Calculated properties

r²SCAN run on Sr2BiAlS5 (Cmc21, No. 36) finished: calculated band gap of the nonpolar reference structure = 1.03 eV
r2SCAN+U run on La3YFe4O12 (Pm, No. 6) finished: calculated band gap of the nonpolar reference structure = 2.76 eV
r²SCAN run on GaAl2N3 (Cc, No. 9) finished: calculated band gap of the nonpolar reference structure = 3.15 eV